{"formula": "LiCd3", "sg": "P63/mmc", "xc": "r²SCAN", "unit cell volume (8 atoms) [Å³]": 156.8}
{"formula": "RbLiSe", "sg": "P4/nmm", "xc": "r²SCAN", "unit-cell volume [Å³]": 159.4, "number of atoms in the cell": 6}
{"formula": "zinc-blende HgSe", "xc": "PBEsol", "unit cell volume (Z = 4) [Å³]": 232.1}
{"formula": "Y3Pt3Al8", "sg": "C2/m", "xc": "r²SCAN", "volume of the unit cell (28 atoms) [Å³]": 510.7}
{"formula": "HfTa2CN2", "sg": "I4mm", "xc": "HSE06", "cell volume V (12 atoms) [Å³]": 133.5}
{"formula": "HfZrAu₈", "sg": "P4/m", "xc": "r2SCAN+rVV10", "cell volume V (10 atoms) [Å³]": 176.5}
{"formula": "SrMgAsBr", "sg": "P4/nmm", "xc": "PBEsol", "cell volume (8 atoms) [Å³]": 209.5, "volume per atom [Å³]": 26.19}
{"formula": "RuGe₂", "sg": "C2/m", "xc": "mBEEF", "unit-cell volume [Å³]": 182.2, "number of formula units Z": 4}
{"formula": "MgZn₅O₆", "sg": "P3m1", "xc": "PET-OMat-S (machine-learned potential)", "volume of the conventional unit cell [Å³]": 148.6, "number of atoms in the cell": 12}
{"formula": "Cs₄PdSn₄", "sg": "C2/c", "xc": "PBE", "volume of the unit cell (Z = 4) [Å³]": 1581}
{"formula": "Rb₂Fe₄O₇", "sg": "P-31m", "xc": "r2SCAN+U", "unit cell volume [Å³]": 166.9, "number of formula units Z": 1}
{"formula": "In₂Al₂SiO₈", "sg": "C2/m", "xc": "SevenNet-0 (machine-learned potential)", "unit cell volume [Å³]": 294.5, "number of formula units Z": 2}
{"formula": "Cu5S3Se2", "sg": "R3m", "xc": "MACE-MPA-0 (machine-learned potential)", "conventional cell volume (hexagonal axes) [Å³]": 576.1, "number of formula units Z": 3, "volume per atom [Å³]": 19.20}
{"formula": "LiMg₁₄GaS₁₆", "sg": "I4/mmm", "xc": "HSE06", "cell volume [Å³]": 1115, "number of atoms in the cell": 64}
{"formula": "Cd₃SnMgSe₅", "sg": "R3m", "xc": "PET-OMat-S (machine-learned potential)", "cell volume (hexagonal axes) [Å³]": 720.3, "number of formula units Z": 3}
{"formula": "TaZrWMo", "sg": "P4mm", "xc": "PBEsol", "unit cell volume [Å³]": 68.92, "number of atoms in the cell": 4, "volume per atom [Å³]": 17.23}
{"formula": "MoNi₇", "sg": "Amm2", "xc": "SevenNet-l3i5 (machine-learned potential)", "cell volume V [Å³]": 180.5, "number of atoms in the cell": 16, "volume per atom [Å³]": 11.28}
{"formula": "Li3ReO4", "sg": "I-42m", "xc": "r²SCAN", "volume of the conventional unit cell (Z = 2) [Å³]": 172.9}
{"formula": "Ti6NbMoGe4", "sg": "C2/m", "xc": "PBEsol", "unit cell volume [Å³]": 368.7, "number of formula units Z": 2}
{"formula": "PbSb₂Te₄", "sg": "I-4m2", "xc": "PBE", "unit cell volume [Å³]": 503.4, "number of formula units Z": 2, "volume per atom [Å³]": 35.96}
{"formula": "W5HfCN5", "sg": "P3m1", "xc": "PET-OMAD-S (machine-learned potential)", "volume of the conventional unit cell (Z = 1) [Å³]": 126.1}
{"formula": "BaMgH₄", "sg": "Cmcm", "xc": "r²SCAN", "cell volume [Å³]": 324.0, "number of atoms in the cell": 24, "volume per atom [Å³]": 13.50}
{"formula": "TiNbN", "sg": "P4/nmm", "xc": "mBEEF", "volume of the conventional unit cell (6 atoms) [Å³]": 75.59}
{"formula": "KZrTe2", "sg": "R3m", "xc": "MACE-MPA-0 (machine-learned potential)", "volume of the unit cell (hexagonal axes, 12 atoms) [Å³]": 386.9}